BaNpTcO6 in P312; r2SCAN+U; mean Bader charge (Ba) 1.70 e; mean Bader charge (Np) 2.77 e; mean Bader charge (Tc) 2.13 e; mean Bader charge (O) -1.10 e
LiInUCl6 in P-31c; r2SCAN+U; mean Bader charge (Li) 0.92 e; mean Bader charge (In) 0.86 e; mean Bader charge (U) 2.44 e; mean Bader charge (Cl) -0.70 e